Within r2SCAN, Sc8CoAg2 (C2/m) is found to have a resistivity times mean free path along worst axis of 59.5 ×10⁻¹⁶ Ω m² and a spin polarisation of current of 47 %.

A Ga-site vacancy (VGa) in gallium titanium oxide Ga₄TiO₈ (C2/m, No. 12) (site 4i at 0.46 0 0.29) was studied in r2SCAN with HSE06 band edges, where its transition level above valence band (-2/-3) equals 1.51 eV and its transition level below conduction band (-2/-3) equals 2.75 eV.

Within r2SCAN, Ga₅As₂PS₃ (Pmm2, No. 25) is found to have a strongest Raman line of 121 cm-1, a strongest Raman line percent of area of 34, a strongest Raman line efficiency of 1100 ×10⁻⁹ per cm per sr, a total Raman efficiency of 3400 ×10⁻⁹ per cm per sr and a mean electronic permittivity of 7.61.

the magnesium platinum arsenide MgPt₅As (P4/mmm, No. 123) was studied in r2SCAN, where its highest phonon frequency equals 280 cm-1, its mean phonon frequency equals 145 cm-1, its Debye temperature of the mean phonon frequency equals 278 K, its widest phonon gap equals 14 cm-1, its zero point energy equals 26.9 meV/atom and its isochoric specific heat at 298 K equals 0.155 J/(g K).

Within PBEsol, the calcium zinc phosphide Ca₃Zn₂P₄ (C2/m, No. 12) (remark: without LO-TO splitting) is found to have a highest zone-center phonon of 418 cm-1.

Within r2SCAN, the titanium molybdenum aluminum carbide Ti₂MoAlC₂ (P6₃mc, No. 186) is found to have a volume of 12 Å³/atom.

Cs24Cr7VO28 (P1) was studied in HSE06 (remark: the magnetic order is undecided), where its magnetic moment equals 0.1 μB/atom.

Ru2Te3Se (Pm) was studied in r2SCAN+rVV10, where its formation energy equals -0.3 eV/atom.

A neutral Sb vacancy in Sb8O11 (Cm) was studied in r2SCAN+rVV10, where its change of the net moment by a vacancy equals 1 μB.

the yttrium zirconium oxide Y₂Zr₂₄O₅₁ (Pmm2, No. 25) was studied in r2SCAN, where its volume equals 12 Å³/atom.

Within PBEsol, CsKRb2Mg4P4 (I4mm) (remark: without LO-TO splitting) is found to have a highest zone-center phonon of 333 cm-1.

Within r2SCAN+rVV10, a (100) slab of ordered MgIn₀.₅Ga₀.₅I₃ (P2₁/m, No. 11) is found to have a surface energy of 0.2 J/m2.

intermetallic Ca₂Mg₅Zn₄ (Immm, No. 71) was studied in r2SCAN, where its absorption of a small sphere in water (400 to 700 nm) equals 14 μm²/μm³ and its absorption of a small sphere in water (700 to 1350 nm) equals 2.7 μm²/μm³.

the strontium yttrium tungsten oxide Sr₂YWO₆ (C2/m, No. 12) was studied in r2SCAN+U, where its mean spins with what they induce (W) equals 1 μB.

Within PBE+D3, titanium(III) oxide chloride (Pmmn, No. 59) is found to have an isotropic shear modulus of 32.1 GPa, an isotropic Young's modulus of 76.9 GPa, an isotropic Poisson's ratio of 0.197, an elastic constant C11 of 150 GPa, an elastic constant C12 of 7.2 GPa and an elastic constant C13 of 16.4 GPa.

Electrons in sodium zirconium selenide Na₂ZrSe₃ (C2/m, No. 12) was studied in r2SCAN with spin–orbit coupling, where its Seebeck coefficient at 300 K (doping 1e+18 per cm³) equals -525 μV/K, its Seebeck coefficient at 300 K (doping 1e+19 per cm³) equals -335 μV/K, its Seebeck coefficient at 300 K (doping 1e+20 per cm³) equals -189 μV/K and its Seebeck coefficient at 300 K (doping 1e+21 per cm³) equals -79 μV/K.

the yttrium palladium telluride Y₇Pd₂Te₂ (Imm2, No. 44) was studied in r2SCAN, where its nearest neighbours (Y–Pd) equals 2.87 Å and its nearest neighbours (Y–Te) equals 3.14 Å.

Within PBEsol, ordered Ta₀.₅Nb₁.₅Ni (Amm2, No. 38) (-0.8% biaxial strain in the (100) plane) is found to have a lowest optical phonon at the zone centre (negative if imaginary) of 116.4 cm⁻¹.

Mg3Ag2 (I4/mmm) was studied in phonons alone in r2SCAN, at 300 K, where its mean free path of electrons at 300 K in r2SCAN, with any correction for spin-orbit coupling equals 25.6 nm and its phonon-limited resistivity at 300 K in r2SCAN, with any correction for spin-orbit coupling equals 4.36 μΩ cm.

Within r2SCAN, CsRbLi₄BiSb (Pmm2, No. 25) is found to have an energy of mixing from CsRbLi4Sb2 and CsRbLi4Bi2 in the Pmm2 structure of 0.232 meV/atom.

Within r2SCAN, VIr3 (P63/mmc) is found to have a nearest neighbours (V–Ir) of 2.67 Å.

Within r2SCAN with HSE06 band edges, an Al-on-Si antisite (AlSi) in sillimanite (Al₂SiO₅) is found to have a zero phonon line (electron capture at charge 0) of 5.44 eV, a relaxation energy (electron capture at charge 0) of 1.22 eV, a mean phonon energy (electron capture at charge 0) of 77 meV, a lower bound on the Huang Rhys factor (electron capture at charge 0) of 15.8, a classical barrier to nonradiative capture (electron capture at charge 0) of 3.64 eV and an emission peak if radiative (electron capture at charge 0) of 4.22 eV.

The 121Sb Mössbauer spectrum of SbTe₂ (P-3m1, No. 164) was studied in r2SCAN+rVV10, where its isomer shift against InSb (Sb) equals -3.84 mm/s, its quadrupole coupling (Sb) equals -2.10 mm/s, its field gradient Vzz (Sb) equals 4.79 ×10²¹ V/m² and its field gradient's asymmetry (Sb) equals 0.00.

Within r2SCAN, intermetallic MgRh₂Sn (P4/mmm, No. 123) is found to have an interband ε2 (0.5 eV) of 71, an interband ε2 (0.75 eV) of 32, an interband ε2 (1 eV) of 25, an interband ε2 (1.25 eV) of 23, an interband ε2 (1.5 eV) of 21 and an interband ε2 (2 eV) of 18.

The (101) surface of BaZn2Al2 (I4/mmm) (ending in half a plane of Ba over Al) was studied in r2SCAN, where its work function equals 2.3 eV.

Within r2SCAN, Sc8CP3S4 (R-3m) is found to have a field gradient Vzz (C) of 0.15 ×10²¹ V/m², a field gradient's asymmetry (C) of 0.00, a field gradient Vzz (P) of 0.25 ×10²¹ V/m² and a field gradient's asymmetry (P) of 0.68.

BaCmF5 (C2/c) was studied in r2SCAN shifted to the HSE06 gap, where its onset of direct absorption at 1 per μm equals 7.40 eV, its calculated onset above band gap equals 0.16 eV, its onset of direct absorption at 10 per μm equals 8.70 eV, its direct absorption at 589 nm equals 0.00 per μm and its efficiency of an ideal solar cell 0.5 μm thick by direct absorption equals 0.0 %.

Within GFN1-xTB (tight binding), In₄N₃Sb (R3m, No. 160) (remark: doubtful: this method may have relaxed the cell to another structure than the given one) is found to have a volume of 19 Å³/atom.

Within r2SCAN+D3(BJ)-ATM, hexagonal delafossite ScCuO₂ (-2% uniaxial strain along [1-100]) is found to have a calculated band gap of 2.5 eV. In the lab, unstrained ScCuO2 (phase not stated) shows a band gap of 3.5 eV.

Within r2SCAN+rVV10, C2/m BiSe2(100) on P-3m1 CaMg2Bi2(0001) is found to have a work of separation of 0.79 J/m² and a shortest distance across of 2.53 Å.

Within r2SCAN+rVV10, the barium gold antimonide BaAuSb₂ (Cmcm, No. 63) is found to have a permittivity at 633 nm (ε1) of 3.0 and a permittivity at 633 nm (ε2) of 12.

Within HLE16, YSc2InN4 (Imma) is found to have a calculated widest gap near the Fermi level of 1.194 eV and a calculated gap between filled and empty levels of 1.194 eV.